Simulation summary

crystal  symmetry  case  theory  γel [mJ/(mol K²)]  measured
TiW3C2N2  P3m1  in the CrW3C2N2 lattice  PBEsol+DMFT  9.344  -
Mo3Si4C7  R3m  P = 7.5 GPa  PBEsol+DMFT  11.76  -
hexagonal dichromium nitride (Cr2N)  -  P = 16 GPa  PBEsol+DMFT  11.430  -
FeB2  -  (10-10) film, about 10 Å thick, with Ru for the outermost Fe  PBEsol+DMFT  3.087  -
CoAlGe  P4/nmm  -1% biaxial strain in the (110) plane  PBEsol+DMFT  5.415  -
Ni3Co  P6_3/mmc  -  PBEsol+DMFT  91.16  -
body-centered cubic niobium metal (Nb)  -  -  PBEsol+DMFT  3.892  Sommerfeld coefficient 7.79 mJ/(mol K²) (bcc)
RhCu3  I4/mmm  (100) face, d_slab = 7.3 Å  PBEsol+DMFT  10.848  -